Within r2SCAN, tantalum niobium sulfide (TaNb5S8) (Pm, no. 6) is found to have a conventional cell volume of 271.6 Å³ and a number of atoms in the cell of 14.